r2SCAN+U predicts that Rb4CrO(CO3)2(HCO3) (Pm, monoclinic) has a decomposition energy ΔEd (compound minus competing phases) of 55 meV per atom.

r2SCAN+rVV10 predicts that ThSn (Fm-3m, cubic) has a decomposition energy ΔEd (compound minus competing phases) of 45 meV per atom and an electronic DOS g(EF) of 0.28 per eV per atom.

r2SCAN+U predicts that Mn4VO5 (C2/m) has a decomposition energy ΔEd (compound minus competing phases) of 31 meV per atom.

r2SCAN gives KNaRhH5 (Cm, monoclinic) a decomposition energy ΔEd (compound minus competing phases) of 57 meV per atom.